Calculated properties

- NaHfVSe4 (space group Cm): r2SCAN+rVV10 shifted to the HSE06 gap long-wavelength limit of the optical refractive index n_∞ 3.00, ε_∞ 9.02, RI at 589 nm 2.92, long-wavelength birefringence 0.827, Δn(589 nm) 0.568, photon energy hν at the 1 per micron onset of direct absorption 1.04 eV
- LaSiBO5 (space group P31), Be on B's site: DFT-HSE06 E(0/+1) - E_VBM 0.92 eV, E_CBM - E(0/+1) 6.25 eV, E(-1/0) - E_VBM 0.95 eV, E_CBM - E(-1/0) 6.22 eV
- Ge, substitutional iodine impurity (IGe): r2SCAN with HSE06 band edges (remark: further charges may be stable) relaxation energy E_rel (electron capture, initial charge +1) 0.06 eV, emission bandwidth at 300 K for electron capture by a center of charge +1 0.13 eV
- Pt4AgTiCu4 (space group Pmmm), at a pressure of 20 GPa: PET-OMat-S (machine-learned potential) softest optical mode frequency at q = 0 (negative if unstable) 46.82 1/cm
- NiSnF4 (space group P-1): r2SCAN+U electron effective mass along a direction 15° from [110] 1.1 m_e, electron effective mass along a direction 12° from [1−10] 2.8 m_e, electron effective mass at 6° from c* 16 m_e
- Cd3Se2S (13-3) surface (space group Cc), terminated by Cd3Se2S over Cd3Se2S, from the bulk band edges: r2SCAN+rVV10 CBM depth below vacuum 4.9 eV
- InAs (100) covered by MgMoN2 (10-12): r2SCAN+rVV10 with HSE06 band edges ΔE_c (film relative to the substrate) 1.11 eV
- CuGa2AsTe2 (space group I-4m2), Nd on Cu's site, in the growth that favours it most: r2SCAN+rVV10 with HSE06 band edges (remark: further charges may be stable) formation energy ΔE_f with the Fermi level at the center of the bandgap 3.01 eV
- ErMn4Al8 (space group I4/mmm): DFT-r2SCAN mean Bader charge on erbium atoms 1.48 e, mean Bader charge on manganese atoms -1.25 e, mean Bader charge on aluminum atoms 0.44 e
- BaDy2S4 (space group Pnma): r2SCAN+rVV10 specific heat c_v at 298 K 0.276 J/(g K)
- AlBO3 (space group Cc): DFT-HSE06 calculated smallest valence-to-conduction band separation at the same k-point 8.34 eV
- MnRhSn4 (space group I422): DFT-r2SCAN volume scaling exponent of the magnetic moment 0.87, K 84.9 GPa